Computed values

r²SCAN predicts that CsKAs2O6 in C2 has a formation energy of -1.65 eV per atom.

GGA-PBE predicts that antifluorite Li2S in Fm-3m has a calculated smallest direct gap of 4.244 eV.

r²SCAN gives MgNiO₂ in R3̄m, rhombohedral a formation energy of -2.06 eV per atom.

r²SCAN predicts that Nb₃H in I4̄m2, tetragonal has a net magnetic moment of 0.00 μB per atom.

GGA-PBEsol predicts that ZrWTi₂C₄ in I4̄m2, tetragonal has a lowest optical phonon at the zone centre (negative if imaginary) of 178.7 cm⁻¹, a resistivity from phonons at 300 K (in the basal plane) of 40.67 μΩ cm, a resistivity from phonons at 300 K (along c) of 39.13 μΩ cm, an electron-phonon coupling constant λ of 0.819 and an electrons' mean free path at 300 K of 3.627 nm.

r²SCAN predicts that YAlO₃ in R3̄c, rhombohedral has a net magnetic moment of 0.00 μB per atom.

r²SCAN predicts that Li₃Ni₄IrGa₂ in R3̄m, rhombohedral has a net magnetic moment of 0.00 μB per atom.

SCAN predicts that antifluorite Li2Se in Fm-3m has a lowest optical phonon at the zone centre (negative if imaginary) of 282.6 cm⁻¹.

r²SCAN gives SrSb₂ in P2₁/m, monoclinic a volume of 32.5 Å³ per atom.

r²SCAN+U predicts that delafossite AgFeO2 in R-3m has a holes' least distance to the next band, among the states near their edge of 0.00 eV, a hole mass in the lightest direction of 1.69 mₑ, a hole mass in the heaviest direction of 1.80 mₑ and a holes' distance to the next band at their edge of 0.24 eV.

a learned potential, on a structure that the potential relaxed and DFT didn't predicts that NbP5O15 in C2 has a volume by a learned potential, on a structure that it relaxed and DFT didn't of 13.72 Å³ per atom, a formation energy by a learned potential, on a structure that it relaxed and DFT didn't of -2.369 eV per atom and an energy above rivals by a learned potential, on a structure that it relaxed and DFT didn't of 49 meV per atom.

r²SCAN+rVV10 predicts that MgSnO2(OH)2 in P21/c has a calculated band gap of 3.53 eV.